We ran r2SCAN + spin-orbit coupling on n-type conduction in orthorhombic Zn3BeO4 (space group Pmn21, no. 31) and found that its (PF/τ)_max (300 K) is 2.2 ×10¹⁰ W/(m K² s), its (PF/τ)_max (600 K) is 6.1 ×10¹⁰ W/(m K² s) and its (PF/τ)_max (900 K) is 11 ×10¹⁰ W/(m K² s). We ran r2SCAN + spin-orbit coupling on electrons in CaAu2SnSe4 (space group I222) and found that its (PF/τ)_max (300 K) is 6.7 ×10¹⁰ W/(m K² s), its (PF/τ)_max (600 K) is 15 ×10¹⁰ W/(m K² s) and its (PF/τ)_max (900 K) is 21 ×10¹⁰ W/(m K² s). When n-type conduction in tetragonal TmBi2O4I (space group P4/mmm, no. 123) is calculated with hybrid DFT (HSE06), the (PF/τ)_max (300 K) is 2.2 ×10¹⁰ W/(m K² s), the (PF/τ)_max (600 K) is 6.0 ×10¹⁰ W/(m K² s) and the (PF/τ)_max (900 K) is 11 ×10¹⁰ W/(m K² s). We ran HSE06 + spin-orbit coupling on n-type conduction in trigonal Mg2SnF6 (space group P-31m, no. 162) and found that its (PF/τ)_max (300 K) is 14 ×10¹⁰ W/(m K² s), its (PF/τ)_max (600 K) is 35 ×10¹⁰ W/(m K² s) and its (PF/τ)_max (900 K) is 49 ×10¹⁰ W/(m K² s). When positive charge carriers (holes) in cubic SrTiF6 (space group Fm-3m, no. 225) is calculated with r2SCAN + spin-orbit coupling (remark: The holes are so heavy that they may hop rather than move in bands, which the calculation assumes), the (PF/τ)_max (300 K) is 21 ×10¹⁰ W/(m K² s), the (PF/τ)_max (600 K) is 21 ×10¹⁰ W/(m K² s) and the (PF/τ)_max (900 K) is 18 ×10¹⁰ W/(m K² s). We ran r2SCAN + spin-orbit coupling on n-type conduction in rhombohedral Al6C3N2 (space group R-3m, no. 166) (remark: The undoped crystal's own electrons and holes change the coefficient by 10 μV/K or more up to 10²⁰ per cm³ at 300 K, up to 10²⁰ at 600 K and up to 10²⁰ at 900 K, and the second set's often at heavier doping and lower temperature too. Those values hang on the gap, and on giving electrons and holes the same relaxation time. r2SCAN can close a real gap. HSE06 gives these bands a gap of 0.40 eV) and found that its (PF/τ)_max (300 K) is 10 ×10¹⁰ W/(m K² s), its (PF/τ)_max (600 K) is 18 ×10¹⁰ W/(m K² s) and its (PF/τ)_max (900 K) is 25 ×10¹⁰ W/(m K² s). When electrons in Sr4Hf3O10 (space group I4/mmm) is calculated with r2SCAN + spin-orbit coupling, the maximum S²σ/τ at 600 K for abs(S) ≥ 100 μV/K is 13 ×10¹⁰ W/(m K² s) and the maximum S²σ/τ at 900 K for abs(S) ≥ 100 μV/K is 26 ×10¹⁰ W/(m K² s). When electrons in MgSb2Te4 (space group R-3m) is calculated with HSE06 + spin-orbit coupling, the maximum S²σ/τ at 300 K for abs(S) ≥ 100 μV/K is 2.6 ×10¹⁰ W/(m K² s). When electrons in Ba2SrTi3O9 (space group Cmm2) is calculated with HSE06 + spin-orbit coupling, the (PF/τ)_max (300 K) is 8.6 ×10¹⁰ W/(m K² s), the (PF/τ)_max (600 K) is 23 ×10¹⁰ W/(m K² s) and the (PF/τ)_max (900 K) is 42 ×10¹⁰ W/(m K² s). We ran HSE06 + spin-orbit coupling on n-type conduction in triclinic TaSbF10 (space group P-1, no. 2) and found that its (PF/τ)_max (300 K) is 4.3 ×10¹⁰ W/(m K² s), its (PF/τ)_max (600 K) is 8.7 ×10¹⁰ W/(m K² s) and its (PF/τ)_max (900 K) is 11 ×10¹⁰ W/(m K² s). When positive charge carriers (holes) in orthorhombic Ba2BiSbS5 (space group Cmc21, no. 36) is calculated with r2SCAN + spin-orbit coupling (remark: The undoped crystal's own electrons and holes change the coefficient by 10 μV/K or more up to 10²⁰ per cm³ at 300 K, up to 10²⁰ at 600 K and up to 10²⁰ at 900 K, and the second set's often at heavier doping and lower temperature too. Those values hang on the gap, and on giving electrons and holes the same relaxation time. r2SCAN can close a real gap. HSE06 gives these bands a gap of 0.22 eV), the maximum S²σ/τ at 900 K for abs(S) ≥ 100 μV/K is 13 ×10¹⁰ W/(m K² s). We ran r2SCAN + spin-orbit coupling on holes in Zr2NiRuBi2 (space group I-42d) (remark: The undoped crystal's own electrons and holes change the coefficient by 10 μV/K or more up to 10¹⁸ per cm³ at 600 K and up to 10¹⁹ at 900 K, and the second set's often at heavier doping and lower temperature too. Those values, of which some even have their sign reversed, hang on the gap, and on giving electrons and holes the same relaxation time. HSE06 gives these bands a gap of 0.67 eV) and found that its maximum S²σ/τ at 300 K for abs(S) ≥ 100 μV/K is 11 ×10¹⁰ W/(m K² s). When n-type conduction in orthorhombic Ag2SnSe3 (space group Imm2, no. 44) is calculated with r2SCAN + spin-orbit coupling (remark: The undoped crystal's own electrons and holes change the coefficient by 10 μV/K or more up to 10¹⁹ per cm³ at 300 K, up to 10²⁰ at 600 K and up to 10²⁰ at 900 K, and the second set's often at heavier doping and lower temperature too. Those values hang on the overlap, and on giving electrons and holes the same relaxation time. r2SCAN can close a real gap), the maximum S²σ/τ at 600 K for abs(S) ≥ 100 μV/K is 17 ×10¹⁰ W/(m K² s). When electrons in zabuyelite (Li2CO3) (space group C2/c) is calculated with HSE06 + spin-orbit coupling, the (PF/τ)_max (300 K) is 8.8 ×10¹⁰ W/(m K² s), the (PF/τ)_max (600 K) is 20 ×10¹⁰ W/(m K² s) and the (PF/τ)_max (900 K) is 32 ×10¹⁰ W/(m K² s). When n-type conduction in tetragonal Cu2ZnSnSe4 (space group I-42m, no. 121) is calculated with HSE06 + spin-orbit coupling, the maximum S²σ/τ at 300 K for abs(S) ≥ 100 μV/K is 1.1 ×10¹⁰ W/(m K² s), the maximum S²σ/τ at 600 K for abs(S) ≥ 100 μV/K is 5.4 ×10¹⁰ W/(m K² s) and the maximum S²σ/τ at 900 K for abs(S) ≥ 100 μV/K is 21 ×10¹⁰ W/(m K² s). When n-type conduction in tetragonal Cd4BeSe5 (space group I-4, no. 82) is calculated with r2SCAN + spin-orbit coupling, the (PF/τ)_max (300 K) is 1.4 ×10¹⁰ W/(m K² s), the (PF/τ)_max (600 K) is 3.9 ×10¹⁰ W/(m K² s) and the (PF/τ)_max (900 K) is 7.0 ×10¹⁰ W/(m K² s). We ran r2SCAN + spin-orbit coupling on positive charge carriers (holes) in tetragonal SrCuSeF (space group P4/nmm, no. 129) and found that its (PF/τ)_max (300 K) is 13 ×10¹⁰ W/(m K² s), its (PF/τ)_max (600 K) is 28 ×10¹⁰ W/(m K² s) and its (PF/τ)_max (900 K) is 38 ×10¹⁰ W/(m K² s). We ran r2SCAN + spin-orbit coupling on n-type conduction in cubic Tl3NbS4 (space group I-43m, no. 217) and found that its (PF/τ)_max (300 K) is 7.4 ×10¹⁰ W/(m K² s), its (PF/τ)_max (600 K) is 20 ×10¹⁰ W/(m K² s) and its (PF/τ)_max (900 K) is 33 ×10¹⁰ W/(m K² s). We ran HSE06 + spin-orbit coupling on electrons in Ca4P2Te (space group I-42d) and found that its (PF/τ)_max (300 K) is 26 ×10¹⁰ W/(m K² s), its (PF/τ)_max (600 K) is 49 ×10¹⁰ W/(m K² s) and its (PF/τ)_max (900 K) is 61 ×10¹⁰ W/(m K² s). We ran HSE06 + spin-orbit coupling on n-type conduction in α-ZrI2 and found that its (PF/τ)_max (300 K) is 23 ×10¹⁰ W/(m K² s), its (PF/τ)_max (600 K) is 43 ×10¹⁰ W/(m K² s) and its (PF/τ)_max (900 K) is 51 ×10¹⁰ W/(m K² s). When positive charge carriers (holes) in orthorhombic AgInSeS (space group I212121, no. 24) is calculated with r2SCAN + spin-orbit coupling (remark: The undoped crystal's own electrons and holes change the coefficient by 10 μV/K or more up to 10¹⁸ per cm³ at 600 K and up to 10¹⁹ at 900 K, and the second set's often at heavier doping and lower temperature too. Those values, of which some even have their sign reversed, hang on the gap, and on giving electrons and holes the same relaxation time. r2SCAN usually makes a gap too narrow. HSE06 gives these bands a gap of 1.23 eV), the (PF/τ)_max (300 K) is 9.1 ×10¹⁰ W/(m K² s), the (PF/τ)_max (600 K) is 28 ×10¹⁰ W/(m K² s) and the (PF/τ)_max (900 K) is 42 ×10¹⁰ W/(m K² s). When n-type conduction in hexagonal PrAgPb (space group P63mc, no. 186) is calculated with hybrid DFT (HSE06), the (PF/τ)_max (300 K) is 3.0 ×10¹⁰ W/(m K² s), the (PF/τ)_max (600 K) is 9.4 ×10¹⁰ W/(m K² s) and the (PF/τ)_max (900 K) is 15 ×10¹⁰ W/(m K² s). We ran r2SCAN + spin-orbit coupling on n-type conduction in cubic Mg6Bi2PN (space group Fm-3m, no. 225) (remark: The undoped crystal's own electrons and holes change the coefficient by 10 μV/K or more up to 10¹⁸ per cm³ at 900 K, and the second set's often at heavier doping and lower temperature too. Those values hang on the gap, and on giving electrons and holes the same relaxation time. r2SCAN usually makes a gap too narrow. HSE06 gives these bands a gap of 0.61 eV) and found that its maximum S²σ/τ at 600 K for abs(S) ≥ 100 μV/K is 26 ×10¹⁰ W/(m K² s). We ran HSE06 + spin-orbit coupling on positive charge carriers (holes) in chalcopyrite BeSnP2 and found that its (PF/τ)_max (300 K) is 11 ×10¹⁰ W/(m K² s), its (PF/τ)_max (600 K) is 37 ×10¹⁰ W/(m K² s) and its (PF/τ)_max (900 K) is 69 ×10¹⁰ W/(m K² s). When n-type conduction in tetragonal Cu4CdZnSn2S8 (space group P-42m, no. 111) is calculated with HSE06 + spin-orbit coupling, the maximum S²σ/τ at 600 K for abs(S) ≥ 100 μV/K is 4.3 ×10¹⁰ W/(m K² s) and the maximum S²σ/τ at 900 K for abs(S) ≥ 100 μV/K is 8.9 ×10¹⁰ W/(m K² s). When positive charge carriers (holes) in orthorhombic Ba2Ag2ZnO2Se2 (space group Cmce, no. 64) is calculated with HSE06 + spin-orbit coupling, the (PF/τ)_max (300 K) is 4.7 ×10¹⁰ W/(m K² s), the (PF/τ)_max (600 K) is 14 ×10¹⁰ W/(m K² s) and the (PF/τ)_max (900 K) is 24 ×10¹⁰ W/(m K² s). We ran HSE06 + spin-orbit coupling on n-type conduction in orthorhombic SiOF2 (space group Pnna, no. 52) and found that its (PF/τ)_max (300 K) is 3.2 ×10¹⁰ W/(m K² s), its (PF/τ)_max (600 K) is 9.7 ×10¹⁰ W/(m K² s) and its (PF/τ)_max (900 K) is 17 ×10¹⁰ W/(m K² s). When n-type conduction in monoclinic ZnSnSbP (space group Cc, no. 9) is calculated with r2SCAN + spin-orbit coupling (remark: The undoped crystal's own electrons and holes change the coefficient by 10 μV/K or more up to 10¹⁸ per cm³ at 900 K, and the second set's often at heavier doping and lower temperature too. Those values hang on the gap, and on giving electrons and holes the same relaxation time. r2SCAN usually makes a gap too narrow. HSE06 gives these bands a gap of 0.91 eV), the maximum S²σ/τ at 300 K for abs(S) ≥ 100 μV/K is 7.1 ×10¹⁰ W/(m K² s) and the maximum S²σ/τ at 600 K for abs(S) ≥ 100 μV/K is 50 ×10¹⁰ W/(m K² s). We ran r2SCAN + spin-orbit coupling on electrons in BiInS (space group C2/m) (remark: The undoped crystal's own electrons and holes change the coefficient by 10 μV/K or more up to 10¹⁸ per cm³ at 600 K and up to 10¹⁹ at 900 K, and the second set's often at heavier doping and lower temperature too. Those values hang on the gap, and on giving electrons and holes the same relaxation time. r2SCAN usually makes a gap too narrow. HSE06 gives these bands a gap of 0.41 eV) and found that its maximum S²σ/τ at 300 K for abs(S) ≥ 100 μV/K is 3.3 ×10¹⁰ W/(m K² s), its maximum S²σ/τ at 600 K for abs(S) ≥ 100 μV/K is 9.0 ×10¹⁰ W/(m K² s) and its maximum S²σ/τ at 900 K for abs(S) ≥ 100 μV/K is 21 ×10¹⁰ W/(m K² s). When n-type conduction in anti-K2NiF4-type K4OBr2 is calculated with HSE06 + spin-orbit coupling, the (PF/τ)_max (300 K) is 2.7 ×10¹⁰ W/(m K² s), the (PF/τ)_max (600 K) is 7.3 ×10¹⁰ W/(m K² s) and the (PF/τ)_max (900 K) is 13 ×10¹⁰ W/(m K² s). We ran HSE06 + spin-orbit coupling on holes in WO3 (space group Pbcm) and found that its (PF/τ)_max (300 K) is 16 ×10¹⁰ W/(m K² s), its (PF/τ)_max (600 K) is 45 ×10¹⁰ W/(m K² s) and its (PF/τ)_max (900 K) is 71 ×10¹⁰ W/(m K² s). We ran r2SCAN + spin-orbit coupling on positive charge carriers (holes) in orthorhombic SrBiO2I (space group Cmcm, no. 63) and found that its (PF/τ)_max (300 K) is 11 ×10¹⁰ W/(m K² s), its (PF/τ)_max (600 K) is 23 ×10¹⁰ W/(m K² s) and its (PF/τ)_max (900 K) is 32 ×10¹⁰ W/(m K² s).